* YGe2TaO8 (#119): DFT-HSE06 calculated widest gap near the Fermi level 5.309 eV, calculated gap between filled and empty levels 5.309 eV
* MoKCs2F6 (#225): HSEsol calculated widest gap near the Fermi level 4.034 eV, calculated gap between filled and empty levels 4.034 eV, largest spin moment on one atom 1.949 μB